crystal; space group; system; method; result
Co3Cu4; Imm2; -; PET-OMat-S (machine-learned potential); "G_VRH 63.07 GPa; Young's modulus E in the Hill approximation 167.8 GPa; Poisson's ratio (Voigt–Reuss–Hill average) 0.330; polycrystalline longitudinal elastic wave velocity vl 5.266 km s⁻¹; shear sound speed (polycrystalline) 2.651 km s⁻¹; ΘD (elastic) 393.4 K"
CuGeY; #186; -; PET-OMAD-S (machine-learned potential); "G_VRH 54.70 GPa; Young's modulus E in the Hill approximation 136.4 GPa; elastic constant C11 189.7 GPa; elastic constant C12 61.93 GPa; elastic constant C13 65.78 GPa; elastic constant C33 92.54 GPa"
K2S3SeTa2; #156; -; PET-OMat-S (machine-learned potential); "G_VRH 43.72 GPa; Young's modulus E in the Hill approximation 109.0 GPa; elastic constant C11 136.5 GPa; elastic constant C12 55.27 GPa; elastic constant C13 29.57 GPa; elastic constant C33 142.8 GPa"
MoW; P4/nmm; 2 + 2 superlattice; PET-OMAD-S (machine-learned potential); "G_VRH 107.1 GPa; Young's modulus E in the Hill approximation 284.8 GPa; Poisson's ratio (Voigt–Reuss–Hill average) 0.329; polycrystalline longitudinal elastic wave velocity vl 5.304 km s⁻¹; shear sound speed (polycrystalline) 2.675 km s⁻¹; ΘD (elastic) 358.0 K"
FeCo6Ga3; P21/m; -; MACE-MPA-0 (machine-learned potential); "G_VRH 78.25 GPa; Young's modulus E in the Hill approximation 205.3 GPa; Poisson's ratio (Voigt–Reuss–Hill average) 0.312; polycrystalline longitudinal elastic wave velocity vl 5.731 km s⁻¹; shear sound speed (polycrystalline) 2.997 km s⁻¹; ΘD (elastic) 438.5 K"
AuCdSc2; #123; -; SevenNet-l3i5 (machine-learned potential); "G_VRH 21.08 GPa; Young's modulus E in the Hill approximation 57.78 GPa; elastic constant C11 98.09 GPa; elastic constant C12 67.72 GPa; elastic constant C13 65.48 GPa; elastic constant C33 81.21 GPa"
At2HLa; #194; -; PET-MAD-S 1.6+D3(BJ) (machine-learned potential); "G_VRH 14.90 GPa; Young's modulus E in the Hill approximation 37.44 GPa; elastic constant C11 69.04 GPa; elastic constant C12 24.96 GPa; elastic constant C13 8.75 GPa; elastic constant C33 31.44 GPa"
Al5Ga3Rh8; #146; -; PET-OMAD-S+D3(BJ) (machine-learned potential); "G_VRH 68.37 GPa; Young's modulus E in the Hill approximation 183.9 GPa; energy difference ΔE with respect to the P1 arrangement having 58% dissimilar-atom pairs -0.882 meV/atom; Poisson's ratio (Voigt–Reuss–Hill average) 0.345; polycrystalline longitudinal elastic wave velocity vl 5.619 km s⁻¹; shear sound speed (polycrystalline) 2.732 km s⁻¹"